Simulation summary

Task: estimate the r²SCAN result for ScHfTaO6 (P42nm) (at 300 K).
Answer: a-axis lattice thermal conductivity of a single 100 nm grain 6.3 W/m·K, lattice thermal conductivity along the b axis within a single 100 nm grain 6.3 W/m·K and lattice thermal conductivity along the c axis within a single 100 nm grain 6.0 W/m·K

Q: What does r²SCAN give for SrGa₂P₂ (R3̄m) (T = 300 K)?
A: The a-axis lattice thermal conductivity of a single 100 nm grain is 7.4 W/m·K, the lattice thermal conductivity along the b axis within a single 100 nm grain is 7.4 W/m·K and the lattice thermal conductivity along the c axis within a single 100 nm grain is 5.7 W/m·K.